{"compound": "Cs2TiO3", "space_group": "Cmcm", "method": "r2SCAN meta-GGA", "electron polaron level below the CBM [eV]": 1.32, "self-trapping energy EST for electrons [eV]": 0.41, "self-trapping energy of a metal- or metalloid-centered electron polaron [eV]": 0.41}
{"compound": "monoclinic RbNaLiTlF6", "space_group": "P2_1/c", "method": "r2SCAN meta-GGA", "electron polaron level below the CBM [eV]": 3.23, "self-trapping energy EST for electrons [eV]": 1.36, "self-trapping energy of a metal- or metalloid-centered electron polaron [eV]": 1.36}